Calculated properties

Compound  Method  POP share of the total hole scattering rate at 600 K (pure crystal) [%]  p-type power factor anisotropy at 600 K (AMSET, best-axis peak over worst-axis value at the same doping)  Maximum p-type power factor along the best axis at 600 K from AMSET [μW/(cm K²)]  p-type conductivity at p = 10¹⁹ cm⁻³ and 600 K (AMSET) [S/cm]  AMSET-calculated mobility at 600 K for a hole concentration of 10¹⁹ cm⁻³ [cm²/Vs]
chalcopyrite MgSiP2  AMSET without the carriers' screening of phonons (r²SCAN's bands fitted to HSE06's, with spin-orbit coupling)  88  1.3  21.0  32  20